r2SCAN+rVV10 run on V2Se3S (space group P-6m2) finished: saturation magnetic polarisation Js = 0.002 T, spin polarization at EF = 18 %
HSE06 run on MoNa3O4 (space group I-42m), on the lattice of Na3CrO4 finished: max. atomic spin moment ms = 0.685 μ_B
r2SCAN run on PtCuSbS3 (space group P212121) finished: convex hull distance ΔE_hull = 0.0 meV atom⁻¹, cohesive energy per atom = 3.93 eV atom⁻¹, ρ = 6.68 g/cm³, formation energy with SOC = -0.417 eV atom⁻¹
r2SCAN run on YSc2S3 (space group Immm) finished: light transmittance τv of a 10 nm layer = 76 %, spectral extent of optical hyperbolicity = 0.00 eV, ⟨ε2^inter⟩ (800–2500 nm) = 5.6
r2SCAN+rVV10 run on La2CuSnSe5 (space group Cmc21), 119Sn Mössbauer spectrum finished: isomer shift at Sn nuclei (CaSnO3 or SnO2 standard) = 2.96 mm/s, Sn quadrupole splitting = 0.15 mm/s, electric field gradient Vzz at Sn = -1.81 ×10²¹ V/m², EFG asymmetry parameter η at the Sn site = 0.46
r2SCAN run on Mg2Pt2In (space group C2/c) finished: imaginary part of the interband dielectric function at 0.5 eV = 83, imaginary part of the interband dielectric function at 0.75 eV = 57, imaginary part of the interband dielectric function at 1 eV = 42, imaginary part of the interband dielectric function at 1.25 eV = 26, imaginary part of the interband dielectric function at 1.5 eV = 17, imaginary part of the interband dielectric function at 2 eV = 13
optB88-vdW run on Ba4H4At3I (space group I4mm) (remark: doubtful: the pseudopotential, basis or grid may have caused an error) finished: electron effective mass = 0.40 m₀
HSE06 run on CaFe2P2O9H (space group Pbam) finished: magnitude of the largest Fe magnetic moment within atomic spheres = 4.03 μ_B
r2SCAN+rVV10 with HSE06 band edges run on single-layer SnS2 on a NiSi2(111) electrode (remark: this method failed a lab check: a barrier's change between two contacts, against spectra) finished: ΦBn = 0.201 eV, ΦBp = 2.26 eV
HSE06 run on strontium tin oxide (space group Cmcm), missing Sr atom (remark: further charges may be stable) finished: (0/2+) CTL below the CBM = 3.21 eV, (-/0) CTL above the VBM = 1.22 eV, (-/0) CTL below the CBM = 2.91 eV, (2-/-) CTL above the VBM = 1.34 eV, (2-/-) CTL below the CBM = 2.79 eV
r2SCAN shifted to the HSE06 gap run on YGd7O12 (space group I212121) finished: photon energy hν at the 1 per micron onset of direct absorption = 5.35 eV, calculated absorption edge offset above Eg = 0.15 eV, photon energy hν at the 10 per micron onset of direct absorption = 5.93 eV, coefficient of direct absorption for 589 nm light = 0.00 per μm, ideal solar cell efficiency for a 0.5 μm thick absorber with direct absorption only = 0.0 %
r2SCAN run on rutile germanium oxide, complex formed by a missing Ge atom and a H interstitial (remark: the host may rearrange around v_Ge–H_i(0); v_Ge–H_i can rearrange into a lower defect) finished: metastable (-/0) CTL above the VBM = 0.27 eV
r2SCAN run on α-Zr5Si4(100) slab, Si termination above half a plane of Zr and Zr2Si finished: scalar surface stress ½ Tr f (positive if tensile) = 2.0 N/m
r2SCAN run on BeZnSe2 (space group Cm) finished: B0 = 72 GPa
LDA run on ZnPbSeTe, two-dimensional crystal (remark: doubtful) finished: E_vac − E_VBM = 5.61 eV
r2SCAN with HSE06 band edges run on pseudowollastonite-type barium metagermanate, Ge interstitial (remark: further charges may be stable) finished: number of unpaired electrons (q = +4) = 0.00, number of unpaired electrons (q = +2) = 0.00, number of unpaired electrons (q = +1) = 1, number of unpaired electrons (q = 0) = 0.00, number of unpaired electrons (q = -3) = 1
r2SCAN run on Nb3BN (space group R-3) finished: average volume per atom = 13.2 A^3/atom
PBEsol run on NiMg2N2 (space group C2/m) finished: DOS within ~0.2 eV of EF = 0.225 states/eV per atom
r2SCAN with HSE06 band edges run on TiSr6O8 (space group Fm-3m), N substitutional on O, site 24e at 0.2 0 0 (remark: further charges may be stable) finished: ZPL energy for electron capture by the 0 charge state = 2.84 eV, reorganisation energy λ for electron capture by a centre of charge 0 = 1.38 eV, avg. phonon energy (e⁻ capture at q = 0) = 46 meV, lower limit on the Huang–Rhys factor for electron capture by a center of charge 0 = 30.1, configuration-coordinate crossing-point barrier for electron capture by the 0 charge state = 0.38 eV, Eem (radiative e⁻ capture, initial charge 0) = 1.46 eV
AM05 run on NiTaSi (space group F-43m) finished: average volume per atom = 14.7 A^3/atom
r2SCAN run on hexagonal yttrium disilicide, at 300 K (remark: metallic, and in good metals electrons carry most of the heat; the lattice part leaves out scattering by electrons, so may be too high) finished: lattice thermal conductivity along the a axis = 3.2 W/(m·K), κph ∥ b = 3.2 W/(m·K), κL,c = 2.7 W/(m·K)
r2SCAN+rVV10 run on Ba4Pt (space group P2/m) finished: worst-axis ρ0λ = 81.3 ×10⁻¹⁶ Ω m², transport spin polarization Pt = -3 %
r2SCAN run on KCr(SeO4)2 (space group C2/m) finished: average volume per atom = 14.6 A^3/atom
r2SCAN run on PtAg3F8 (space group C222) finished: mean-field transition temperature TMF = 31 K, TCW = 31 K, magnon bandwidth = 25 meV